First-principles data

Au3Ga2Sn (space group No. 51) was studied in DFT (r2SCAN), where its Bader volume averaged over Au sites equals 23.3 Å3, its Bader volume averaged over Ga sites equals 14.4 Å3 and its Bader volume averaged over Sn sites equals 23.9 Å3.

Within DFT (r2SCAN), CsIrS2 (space group No. 194) is found to have a static relative permittivity of 10.6.

Within r²SCAN+rVV10, Er7FeI12 (space group R-3) is found to have a formation energy from the elements of -1.34 eV per atom.

Tl2HfSe3 (space group No. 11) was studied in r²SCAN+rVV10, where its Bader volume averaged over Tl sites equals 30.1 Å3, its Bader volume averaged over Hf sites equals 13.6 Å3 and its Bader volume averaged over Se sites equals 30.9 Å3.